Sr2CdTeO6 (P21/c), holes
functional: r²SCAN+SOC
S at carrier concentration 1e+18 cm⁻³ and T = 300 K: 714 uV/K
S at carrier concentration 1e+19 cm⁻³ and T = 300 K: 516 uV/K
S at carrier concentration 1e+20 cm⁻³ and T = 300 K: 321 uV/K
S at carrier concentration 1e+21 cm⁻³ and T = 300 K: 147 uV/K

rubidium copper oxide Rb3CuO2 (P21/c, no. 14)
functional: r²SCAN
strongest IR peak position: 619 cm⁻¹
IR intensity of the most intense mode: 423 km/mol
total infrared absorption intensity: 1439 km/mol
wavenumber of the highest-lying longitudinal polar phonon: 658 cm⁻¹

gallium selenide Ga2Se5 (I4/m, no. 87)
functional: PET-MAD-S 1.6+D3(BJ) (machine-learned potential)
minimum optical phonon frequency ω_min at the Γ point (imaginary modes negative): 74.37 cm⁻¹
average κ_L at 300 K: 3.256 W/mK
κ_L perpendicular to c at 300 K: 2.690 W/mK
c-axis phonon thermal conductivity κ_ph at T = 300 K: 4.388 W/mK
isotropic average of the lattice thermal conductivity tensor at 300 K in the absence of isotopic disorder: 3.307 W/mK

C26H20N2O2S4 (P-1, no. 2)
functional: r²SCAN+rVV10
electron occupation of the 2p subshell per carbon atom: 2.7
band center ε_2p − E_VBM of occupied C states: -5.39 eV
electron occupation of the 1s subshell per hydrogen atom: 0.7
band center ε_1s − E_VBM of occupied H states: -5.82 eV
electron occupation of the 2p subshell per oxygen atom: 4.6
band center ε_2p − E_VBM of occupied O states: -4.58 eV

Pt-Ni compound PtNi3 (R-3m, no. 166), +4.5% [1-100]/[0001] shear strain
functional: PET-OMat-S (machine-learned potential)
minimum optical phonon frequency ω_min at the Γ point (imaginary modes negative): 63.13 cm⁻¹

Ag3NbS3Se (R3m, no. 160)
functional: LAK
theoretical energy band gap: 1.87 eV

titanium tin sulfide TiSnS4 (P3m1, no. 156), -1% biaxial strain parallel to (0001)
functional: r²SCAN+D3(BJ)
relative change in the (0001) interplanar spacing: 0.570 %

Sr3As4O12I2 (0001) surface (P-3, no. 147)
functional: r²SCAN+rVV10
surface energy γ: 0.08 J/m²

yttrium pyrogermanate (010) surface (P21/c, no. 14)
functional: r²SCAN
surface ionisation energy: 6.72 eV

lanthanum cobalt aluminum sulfide La3CoAlS7 (P63, no. 173)
functional: r²SCAN
frequency-pressure slope of the highest phonon mode: 8.7 cm-1/GPa
mode gamma of the highest-energy phonon: 1.05
minimum mode Grüneisen parameter for frequencies at or above 50 cm-1: -0.14
volumetric elastic modulus: 58 GPa

radium tungsten oxide RaW3O10 (P21/c, no. 14)
functional: r²SCANh
magnetic moment per atom: 0.00 μB per atom

rubidium thallium iodide Rb3Tl2I5 (C2/m, no. 12), Rb(i), optimal growth conditions for forming the defect
functional: r²SCAN+rVV10 with HSE06 band edges
remark: further charges may be stable
ΔE_f(q = 0) with the Fermi energy at the VBM: 1.60 eV

lanthanum neptunium oxide LaNpO5 (C2/c, no. 15)
functional: r²SCAN shifted to the HSE06 gap
long-wavelength refractive index: 2.08
high-frequency dielectric constant ε_∞: 4.33
index of refraction n for 589 nm light: 2.16
long-wavelength birefringence: 0.139
birefringence (λ = 589 nm): 0.140
Abbe number (ν_d): 17

Y4PdAu3 (Pmm2)
functional: r²SCAN
σ_abs/V for a small spherical nanoparticle in water at λ = 400–700 nm: 29 μm²/μm³
σ_abs/V for a small spherical nanoparticle in water at λ = 700–1350 nm: 5.5 μm²/μm³

scandium chromium antimonide Sc6CrSb2 (P-62m, no. 189)
functional: r²SCAN
electronic density of states N(E_F) with SO coupling: 0.28 per eV per atom

La-Rh-Bi compound La5RhBi2 (Pnma, no. 62)
functional: r²SCAN+rVV10
E_f: -0.92 eV per atom